formula; symmetry; functional; result
CaPdAlSi2; I-4m2, #119; r2SCAN meta-GGA; "electric field gradient Vzz at Ca 0.24 ×10²¹ V/m²; calcium electric field gradient (EFG) asymmetry parameter 0.00; magnitude of the Ca quadrupole coupling constant 0.237 MHz; highest pure quadrupole resonance frequency of calcium 0.051 MHz; electric field gradient Vzz at Pd -3.53 ×10²¹ V/m²; palladium electric field gradient (EFG) asymmetry parameter 0.00"
Ca6CuIn5; Cmmm; r2SCAN meta-GGA; "electric field gradient Vzz at Cu -0.77 ×10²¹ V/m²; copper electric field gradient (EFG) asymmetry parameter 0.26; magnitude of the Cu quadrupole coupling constant 4.09 MHz; highest pure quadrupole resonance frequency of copper 2.07 MHz"